* Hg7Zn24SnS32 [Cm]: r2SCANh net moment 0.00 μB/formula unit
* La2ZnO4 [Cmce, no. 64]: r²SCAN net moment 0.00 μB/formula unit
* SrMnAl6 [P4/mmm, no. 123]: r²SCAN (remark: another spin order may be lower) net moment 3.08 μB/formula unit
* TlFeH6 [R-3, no. 148]: LDA (remark: not the ground state) net moment 1.75 μB/formula unit
* BaCu4O4 [P4/nbm, no. 125]: r2SCAN+U net moment 2.00 μB/formula unit
* FeCo4Ni3 [P3m1]: PBEsol (remark: another spin order may be lower) net moment 10.63 μB/formula unit
* Co4Ga3Ge [P4/mmm, no. 123]: PBEsol net moment 1.50 μB/formula unit
* CdFe2Te4 [I-4]: HSE06 net moment 0.00 μB/formula unit
* NbV5Ga6 [P2/m, no. 10]: r²SCAN net moment 0.00 μB/formula unit
* anapaite (Ca2Fe(PO4)2·4H2O): r2SCAN+U net moment 4.0 μB/formula unit
* FePt2 [I4/mmm, no. 139]: WC net moment 3.52 μB/formula unit
* KPt2O6 [P-31m, no. 162]: r²SCAN net moment 3.00 μB/formula unit
* CuFeNbO6 [P222, no. 16]: r2SCAN+U net moment 0.00 μB/formula unit
* Mn7Co [Im-3m, no. 229]: LDA net moment 0.00 μB/formula unit
* HfP2Se6 [R3]: r2SCAN+rVV10 net moment 0.00 μB/formula unit
* AgHgSBr [Pmc21]: r²SCAN net moment 0.00 μB/formula unit